- MgCd₂ZnO₄ in R3m, [0001], [112̄0] shear strain component = +3.6%: r²SCAN softest optical mode frequency at q = 0 (negative if unstable) 23.54 cm-1
- double perovskite LiNd₂OsO₆: r2SCAN and HSE06 position of the strongest infrared absorption band 308 cm-1, IR intensity of the most intense mode 1123 km/mol, total integrated IR intensity 9004 km/mol, highest LO frequency of the IR-active modes 693 cm-1
- V₂OF₅ in Pc: r2SCAN+U μ_O -0.18 μB
- Tl2SrP2O6 in C2/m: r²SCAN electron effective mass m* 0.70 m_0
- C₁₀H₁₃NO₃ in P1̄: r2SCAN+rVV10 effective electron mass at 9° to the ab-plane normal 3.8 m_0, electron effective mass at 9° from [110] 29 m_0, electron effective mass at 9° from [11̄0] 41 m_0
- Ba(ClO₄)₂ in Fddd: r2SCAN shifted to the HSE06 gap n(0) 1.65, ε∞ 2.71, index of refraction n for 589 nm light 1.66, zero-frequency electronic birefringence Δn(0) 0.026, birefringence (λ = 589 nm) 0.028, Abbe value 74
- La₄V₅Si₄O₂₂ in P1̄: r2SCAN+U single-crystal elastic constant C11 265 GPa, single-crystal elastic constant C12 117 GPa, single-crystal elastic constant C13 92.8 GPa, single-crystal elastic constant C22 245 GPa, single-crystal elastic constant C23 119 GPa, single-crystal elastic constant C33 307 GPa
- CrVO4-type InVO₄, mobile electrons: r2SCAN with spin–orbit coupling S at carrier concentration 1e+18 cm⁻³ and T = 900 K -814 μV K⁻¹, S at carrier concentration 1e+19 cm⁻³ and T = 900 K -616 μV K⁻¹, S at carrier concentration 1e+20 cm⁻³ and T = 900 K -418 μV K⁻¹, S at carrier concentration 1e+21 cm⁻³ and T = 900 K -225 μV K⁻¹
- Ba₄TiAs₄ in P4₂/nmc: HSE computed smallest direct band-gap energy Eg,dir 1.29 eV, computed energy gap including spin-orbit interaction 1.14 eV
- Y₃Si₆N₁₁ in P4bm, valence-band holes: r2SCAN with spin–orbit coupling maximum S²σ/τ at 300 K 6.7 ×10¹⁰ W/(m K² s), maximum S²σ/τ at 600 K 13 ×10¹⁰ W/(m K² s), maximum S²σ/τ at 900 K 16 ×10¹⁰ W/(m K² s)
- ZnBe₃Te₄ in P4̄3m, Li substituting for Be: HSE (0/-) level relative to the valence band maximum 0.12 eV, (0/-) level's depth below the conduction band minimum 2.59 eV
- PdSeICl in P1̄: r2SCAN+rVV10 electron effective mass at 15° from [111̄] 0.39 m_0, electron effective mass at 4° from [111] 0.97 m_0, electron effective mass at 25° from [11̄0] 2.0 m_0
- TiAuZn₄ in P6/mmm: r²SCAN Im ε_inter at ħω = 0.5 eV 73, Im ε_inter at ħω = 0.75 eV 37, Im ε_inter at ħω = 1 eV 29, Im ε_inter at ħω = 1.25 eV 28, Im ε_inter at ħω = 1.5 eV 23, Im ε_inter at ħω = 2 eV 13
- antifluorite K₂S, at a temperature of 300 K: r2SCAN+rVV10 cutoff frequency for 50% of the phonon heat transport 54 cm-1, cutoff frequency for 90% of the phonon heat transport 124 cm-1
- RuAl2 in Fddd: r²SCAN longest center-to-vertex distance in the Ru coordination polyhedron 2.720 angstrom
- Ca₂PI (0001) [R3̄m] grown on WS₂ (0001) [P6₃/mmc]: r2SCAN+rVV10 with HSE06 band edges valence band offset ΔEv (positive if lower in the substrate) 0.05 eV, conduction band offset ΔEc (positive if lower in the substrate) 0.87 eV
- Cu₂BeSiTe₄ in I4̄2m: r2SCAN+rVV10 electron density-of-states effective mass 0.44 m_0, conduction-band effective DOS at 300 K 7.3e+18 cm⁻³, energy separation to the next conduction band 1.36 eV, mh 0.35 m_0, m*_DOS,h 0.86 m_0, valence-band effective DOS at 300 K 2e+19 cm⁻³
- Au₉CuIn₂ in P4/mmm, neutral Au self-interstitial, 24-atom cell, μi = μi(pure element): r2SCAN+SOC (remark: doubtful: it includes the strain energy of another functional's geometry) energy of formation 2.0 eV
- LaP2 in Cc: HSE06 with spin–orbit coupling undoped Seebeck coefficient at 600 K in the density-of-states scattering model -573 μV K⁻¹, undoped Seebeck coefficient at 900 K in the density-of-states scattering model -488 μV K⁻¹
- Li2Hg(HF2)F4 in C2/m: HSE computed smallest direct band-gap energy Eg,dir 2.31 eV, computed energy gap including spin-orbit interaction 2.24 eV
- fergusonite LuTaO₄ in C2/c, Ta self-interstitial, at the chemical potential limit most favorable to the defect: r2SCAN with HSE06 band edges charge-state -1 formation energy (EF at the VB maximum) 9.76 eV
- Tl₂ScSbTe₄ in P2/m, Sb-121 Mossbauer data: r2SCAN+rVV10 Sb isomer shift δ (vs. InSb) -6.52 mm/s, nuclear quadrupole coupling constant of antimony -1.23 mm/s, Sb-site Vzz 2.79 ×10²¹ V/m², η of the EFG at Sb 0.69
- Tm₆Fe₂Cd in Immm: r²SCAN K0 56 GPa
- Ca₃CrN₄ in Pnma: r2SCAN with spin–orbit coupling r2SCAN Eg w/ SOC 1.76 eV